Computed values

compound  space group  method  remark  result
Li5AlO4  Ccc2  DFT (r2SCAN)  -  unit-cell volume (160 atoms) 1469 Å³
CdSn2SeTe2  P2_1/m  MACE-MPA-0 (machine-learned potential)  -  volume of the conventional unit cell 357.0 Å³; number of formula units Z 2
Sb2Se5  C2/c  DFT-PBEsol  -  unit cell volume 730.8 Å³; number of formula units Z 4; volume per atom 26.10 Å³
ZnCo2Sc3  P4/mmm  PET-OMat-S (machine-learned potential)  -  cell volume V 98.59 Å³; number of formula units Z 1; volume per atom 16.43 Å³
SrB2C2  P4/mbm  DFT (r2SCAN)  -  volume of the unit cell (Z = 2) 119.1 Å³
ZnTe  F-43m  DFT (LDA)  -  cell volume V (8 atoms) 218.7 Å³
Mn2O4H  Pmc2_1  r²SCAN+U  -  unit cell volume 130.3 Å³; number of formula units Z 2
Zn2Au8Sb  C2/m  DFT (r2SCAN)  -  cell volume V (Z = 2) 393.8 Å³
AlPt2Ti  P4/mmm  hybrid DFT (HSE06)  -  unit cell volume (Z = 1) 58.50 Å³
SnSSe  Pc  PBE+D3  doubtful: it relaxed to a cell whose proportions differ from the given one's by over 8%  volume of the unit cell 355.8 Å³; number of atoms in the cell 12
Mg4IrNiIn2  P-6m2  vdW-DF3-opt1  -  unit-cell volume (8 atoms) 149.1 Å³; volume per atom 18.64 Å³
CuHgSe2O6  P2_1/c  DFT (r2SCAN)  -  unit cell volume 593.2 Å³; number of formula units Z 4
ordered CuCl0.5I0.5  R-3m  DFT (LDA)  -  unit cell volume (hexagonal axes) 218.8 Å³; number of atoms in the cell 12
GaCuLaSc  F-43m  hybrid DFT (HSE06)  -  cell volume 358.7 Å³; number of atoms in the cell 16
AlMoVNb  Ama2  BEEF-vdW  -  unit cell volume 251.1 Å³; number of formula units Z 4; volume per atom 15.69 Å³
anatase HfO2  I41/amd  DFT-PBE  -  cell volume V 171.4 Å³; number of formula units Z 4; volume per atom 14.28 Å³
Nb2Fe  P-3m1  DFT-PBEsol  -  conventional cell volume 89.47 Å³; number of formula units Z 2
WTiBaN4  I-4  hybrid DFT (HSE06)  -  conventional cell volume 266.0 Å³; number of atoms in the cell 14; volume per atom 19.00 Å³
SnMnO3  R3c  DFT-PBE  not the ground state  conventional cell volume (hexagonal axes) 372.9 Å³; number of formula units Z 6; volume per atom 12.43 Å³
B2PSb  P-4m2  r²SCAN+D4  -  cell volume V (4 atoms) 57.99 Å³; volume per atom 14.50 Å³
InZnLu  P-62m  DFT (r2SCAN)  -  conventional cell volume 189.3 Å³; number of formula units Z 3; volume per atom 21.03 Å³
sudburyite (PdSb)  P63/mmc  DFT (LDA)  -  cell volume (Z = 2) 79.03 Å³
Sr3SnSe4  R3m  r²SCAN+rVV10  -  volume of the conventional unit cell (hexagonal axes) 722.9 Å³; number of formula units Z 3
GaAlBSb3  Imm2  hybrid DFT (HSE06)  -  cell volume 301.2 Å³; number of formula units Z 2
GeSiO4  F-43m  DFT-PBE  doubtful  volume of the unit cell 470.6 Å³; number of formula units Z 4
Rh7Sn3  C2/m  DFT (r2SCAN)  -  cell volume 309.0 Å³; number of atoms in the cell 20
Pb4Ni3Pt2  P3m1  SevenNet-0 (machine-learned potential)  -  unit cell volume (Z = 1) 177.9 Å³
GaInAsP  Pmm2  DFT-PBE  -  conventional cell volume 100.1 Å³; number of atoms in the cell 4
fluorite-type Al2Pt  Fm-3m  mBEEF  -  cell volume V (12 atoms) 202.6 Å³
alpha-Pd3Nb  -  DFT (r2SCAN)  -  cell volume V 122.2 Å³; number of formula units Z 2; volume per atom 15.28 Å³
CsAuSe  Cmcm  MACE-MPA-0 (machine-learned potential)  -  volume of the unit cell (12 atoms) 465.8 Å³; volume per atom 38.82 Å³
Nb3SiB5  P-62m  DFT (r2SCAN)  -  volume of the conventional unit cell (9 atoms) 91.53 Å³